Calculated properties

formula  space group  functional  remark  total spin moment [μB/formula unit]
TmCu3I3Br3  P-31m  r²SCAN  4f moments left out  0.00
LiIrS2  Fd-3m  r²SCAN  -  0.00
HfCo2  Fd-3m  GGA-PBE  doubtful  1.24
Ag2Al2TeS3  C2  r²SCAN  -  0.00
UHfTa2C4  R-3m  GGA-PBE  -  0.00
Lu2O2(CN2)  P-3m1  GGA-PBE  -  0.00
Rh3NiGa2  P-3m1  GGA-PBEsol  doubtful: two programs disagree under PBEsol  0.90
Ca4Th3UN8  R-3m  r²SCAN  -  1.68
Pt2HfIn  Fm-3m  r²SCAN  -  0.00
Ag3CdF6  P21/c  r²SCAN  -  0.00
TiCoGa5  P4/mbm  r²SCAN  -  0.00
FeSiP3O11  R-3c  r2SCAN+U  -  0.00
L12 Ni3Pd  Pm-3m  GGA-PBE  -  2.46
AgTiIO6  P312  r²SCAN  -  0.00
CoPt4Pd  P4/mmm  r²SCAN  -  3.84
Fe8Rh3Pd  P4/mmm  r²SCAN  the magnetic order is undecided  27.49
In3AlAs4  P-43m  r2SCAN+rVV10  -  0.00
Ba2Hf3O8  I-4m2  r2SCANh  -  0.00
PbGeTeSe  Pmn21  GGA-PBE  -  0.00
FeAlF5  Immm  GGA-PBEsol  other calculations of this phase find no net moment  4.00
Cu3Zn3In  I4mm  r²SCAN  -  0.00
scacchite (manganous chloride)  R-3m  r2SCAN+rVV10  not the ground state  5.00
Rh5Fe  P4/mmm  GGA-PBEsol  -  0.00
Ra5SbSe4  C2/m  r²SCAN  -  0.00
NaLi2Ti6B14  R-3m  r²SCAN  -  0.00
C12H8Br2FeN4  Pnnm  r2SCAN+rVV10  -  0.00
YOF (yttrium oxide fluoride)  P21/c  r2SCAN+D4  -  0.00
MnCoPd3Fe3  P-4m2  GGA-PBE  doubtful; another spin order may be lower  15.01
Cu2TeCl  I-42d  r2SCAN+rVV10  -  0.00
12442-type KCa2Fe4As4F2  -  r²SCAN  -  0.00
K3Au4Te4  Pbam  r²SCAN  -  0.00
MnO2 (manganese(IV) oxide)  Fd-3m  PBEsol+SOC  not the ground state  3.00